Computed values

| formula | symmetry | system | theory | remark | result |
|---|---|---|---|---|---|
| Hf2Cu on c-BN(001) | - | - | r2SCAN with HSE06 band edges | this method failed its lab check | n-type barrier height 2.86 eV; p-type barrier height 2.93 eV |
| wurtzite-stannite Cu2HgGeS4 | Pmn21 | Ge vacancy | r2SCAN with HSE06 band edges | further charges may be stable | ZPL energy for hole capture by the +1 charge state 0.60 eV; reorganization energy for hole capture by the q = +1 defect 0.22 eV; mean phonon energy of the q → q + 1 hole-capture transition with q = +1 20 meV; lower bound to the Huang-Rhys S factor for hole capture at a centre in charge state +1 10.9; classical barrier for nonradiative hole capture in charge state +1 0.17 eV; PL band maximum ħω_max for radiative capture of a VBM hole in charge state +1 0.39 eV |
| ErFe6Ga6 | Immm | - | r²SCAN | - | shear modulus of elasticity 72.7 GPa; Young's modulus 184 GPa; Poisson ratio (ν) 0.26; ρ_calc 8.34 g/cm^3; bulk modulus B 129 GPa; elastic anisotropy index Aᵁ 0.38 |
| TbTe | Fm-3m | - | r2SCAN+rVV10 | - | reflectance at 450 nm 10 %; reflectance at 550 nm 27 %; reflectance at 633 nm 47 %; reflectance at 650 nm 51 % |
| CaAgTe2 | P4/mmm | - | WC | - | C44 -0.86 GPa |
| PdNiGa2 | P4/mmm | - | HISS | - | N(E) within ~0.2 eV of EF 0.267 states/eV per atom; Fermi-surface average of vF 10.12 10⁵ m/s |
| La3Mg4Ge4 | Immm | - | r²SCAN | - | shear modulus of elasticity 39.2 GPa; Young's modulus 97.0 GPa; Poisson ratio (ν) 0.24; ρ_calc 5.07 g/cm^3; bulk modulus B 60.7 GPa; elastic anisotropy index Aᵁ 0.31 |
| ordered GeSe0.5Te0.5 | R3m | two-dimensional (2D) nanosheet, 2 layers | MGGAC | doubtful | electron work function 3.48 eV |